Compound, Symmetry, Case, Theory, Remark, Result
monoclinic HfO2, "P21/c, monoclinic", complex formed by a lutetium substitutional on hafnium and a lutetium substitutional on hafnium (Lu_Hf–Lu_Hf), DFT-HSE06, the host may rearrange around Lu_Hf–Lu_Hf(+1); a lower state of Lu_Hf–Lu_Hf(+1) may be missing, binding energy (positive if they attract) (Fermi level at the host's own trapped hole's level) 1.23 eV
4H-SiC, -, complex formed by a silicon monovacancy and a titanium substitutional on silicon (V_Si–Ti_Si), DFT-HSE06, Ti_Si–v_Si(-1) can rearrange into a lower defect; Ti_Si–v_Si can rearrange into a lower defect; v_Si can rearrange into a lower defect, binding energy (positive if they attract) (Fermi level at mid-gap) 0.19 eV